First-principles data

According to r²SCAN, tetragonal PdCeAsO [#129] has a unit cell volume (Z = 2) of 141.8 Å³.
At the r²SCAN level, trigonal IrAc3 [#164] shows a unit cell volume (Z = 1) of 163.3 Å³.
At the GGA-PBEsol level, orthorhombic AuPdRhZr [#47] shows a unit cell volume of 63.73 Å³ and a number of formula units Z of 1.
According to r²SCAN, cubic Cu6MgY12 [#204] has a unit cell volume of 977.4 Å³ and a number of formula units Z of 2.
At the r2SCAN+U level, triclinic Pu3MgTl2O12 [#2] shows a unit cell volume (18 atoms) of 311.2 Å³ and a volume per atom of 17.29 Å³.
According to r²SCAN, orthorhombic Sn3Ag3Y3SrBa2 [#44] has a unit cell volume (Z = 2) of 708.5 Å³.
At the CHGNet 0.3.0 (machine-learned potential) level, cubic MoTiBa2O6 [#225] shows a unit cell volume of 547.4 Å³, a number of formula units Z of 4 and a volume per atom of 13.69 Å³.
According to r²SCAN, rhombohedral Ga8Ni6Mg [#148] has a unit cell volume (hexagonal axes, Z = 3) of 621.6 Å³.